Computed values

1. ScNb3(PO4)6 [R3, #146], at 300 kelvin: r2SCAN isochoric heat capacity Cv 1.86 MJ/(m³ K)
2. U2NpO6 [P-3m1, #164]: r2SCAN+U calculated VBM–CBM gap 0.66 eV
3. Ni6AlS2 [I4mm, #107]: MS1 D(E) averaged from about 0.2 eV below to about 0.2 eV above E_F 0.551 states/eV per atom
4. CuVS2 [P6_3/mmc, #194]: r2SCAN largest local spin moment inside an integration sphere 0.93 μ_B
5. InAsS3 [Cmc2_1, #36], Gd_In: r2SCAN+rVV10 with HSE06 band edges zero-phonon line energy E_ZPL for capture of a hole by the defect with charge -2 1.06 eV, relaxation energy E_rel (hole capture, initial charge -2) 0.60 eV, average phonon energy ⟨ħω⟩ for hole trapping at a defect of charge -2 20 meV, lower bound on the Huang–Rhys factor S for hole capture in charge state -2 30.0, classical barrier for nonradiative hole capture in charge state -2 0.09 eV, peak emission energy E_em for hole capture at charge -2 (if radiative) 0.46 eV
6. Sc4RhInGa2 [R-3m, #166]: r2SCAN g(E_F) 0.45 per eV per atom
7. beta-iron disilicide: BEEF-vdW ΔE_f -0.37 eV/atom; vs experimental value: formation enthalpy -18.6 kcal/mol (298 K)
8. LaY2Fe [Pnma, #62]: r2SCAN g(E_F) 0.97 per eV per atom
9. C-type lanthana: r2SCAN effective mass of electrons 0.73 mₑ
10. CaIn3 [I4/mmm, #139]: r2SCAN calculated VBM–CBM gap 0.00 eV
11. ordered Mg0.5Hg0.5Te [R3m, #160], (11-20) surface: HSE06, as a correction to r2SCAN+rVV10 (remark: about 0.3 eV more on a face of like energy) surface IP_HSE06 5.61 eV, surface hybrid-functional (HSE06) electron affinity at the most stable facet 4.58 eV
12. KLiPuBr5 [C2/c, #15]: r2SCAN+rVV10 size of the spin moment per plutonium atom with spin-orbit interaction included 4.64 μ_B, net spin moment with SOC 4.86 μB per formula unit
13. ZrB2 contact to Ge(001): r2SCAN γ_int 1.77 J/m2
14. Mg6Al2N [Fm-3m]: rev-vdW-DF2 average volume per atom 18.1 Å³ per atom
15. CaMoO3 [P-1]: r2SCAN+U elastic modulus c11 264 GPa, elastic modulus c12 158 GPa, elastic modulus c13 99.1 GPa, elastic modulus c22 301 GPa, elastic modulus c23 99.7 GPa, elastic modulus c33 311 GPa
16. CdZn7Se8 [F-43m], N on Se's site, site 16e at 0.87 0.87 0.87: r2SCAN with HSE06 band edges charge-state transition level (0/-) referenced to the VBM 0.12 eV, charge-state transition level (0/-) under the CBM 2.09 eV